Calculated properties

Within PET-MAD-S 1.6 (machine-learned potential), Mn2FeNi (P4/mmm) is found to have a unit cell volume (4 atoms) of 41.07 Å³.
C10H20N2O3 (P1) was studied in r2SCAN+rVV10, where its volume of the conventional unit cell (70 atoms) equals 577.5 Å³.
Y3Cu4P4O2 (I4/mmm) was studied in r2SCAN, where its cell volume V (26 atoms) equals 395.5 Å³ and its volume per atom equals 15.21 Å³.
Within r2SCAN, HfMoO4 (I41md) is found to have a unit cell volume of 288.0 Å³ and a number of formula units Z of 4.
Rb2CdO2 (I4/mmm) was studied in r2SCAN+rVV10, where its unit cell volume (Z = 2) equals 237.8 Å³.
Within r2SCAN, K2NiVS4 (Fddd) is found to have a cell volume V of 1576 Å³ and a number of atoms in the cell of 64.
KAlTe2 (I4/mcm) was studied in PBEsol, where its unit-cell volume equals 495.0 Å³ and its number of formula units Z equals 4.
Within r2SCAN, Ce6O5N (C2/m) is found to have a cell volume (Z = 2) of 381.6 Å³.